According to r2SCAN+rVV10+SOC, KCd2AlS4 (I-42m, no. 121) has a unit cell volume of 380.6 Å³ and a number of formula units Z of 2.

According to OFR2, Zr3TaC (Pm-3m, no. 221) has a unit cell volume (Z = 1) of 92.89 Å³.

At the PW91+U level, CaZnNI (R3m) shows a cell volume V (hexagonal axes) of 234.6 Å³ and a number of formula units Z of 3.

According to DFT-PBEsol, YOF (Pnma) has a unit cell volume (Z = 4) of 161.2 Å³ and a volume per atom of 13.43 Å³.

According to DFT-PBEsol, Ti2Nb (I4/mmm, no. 139) has a cell volume (6 atoms) of 100.3 Å³.

At the MACE-MPA-0 (machine-learned potential) level, Sc2TiSnO7 (Cm, no. 8) shows a unit-cell volume (Z = 2) of 311.3 Å³.

According to r2SCAN+U, CrTiNbO6 (P-421m, no. 113) has a unit cell volume of 193.3 Å³, a number of formula units Z of 2 and a volume per atom of 10.74 Å³.

According to DFT (r2SCAN), La12Ru2Pt5 (C2/m, no. 12) has a cell volume of 1173 Å³ and a number of atoms in the cell of 38.

At the DFT (r2SCAN) level, Ba4AgIn (C2/c, no. 15) shows a conventional cell volume of 1136 Å³ and a number of formula units Z of 4.

According to DFT-PBE, Pb6Ge4Te5S5 (Cm, no. 8) has a cell volume V (40 atoms) of 1131 Å³.

At the SevenNet-l3i5 (machine-learned potential) level, ZnInAlO4 (R3m, no. 160) shows a cell volume (hexagonal axes, Z = 3) of 244.2 Å³.

According to DFT (r2SCAN), BaLaMnH6 (F-43m) has a unit cell volume of 435.6 Å³ and a number of formula units Z of 4.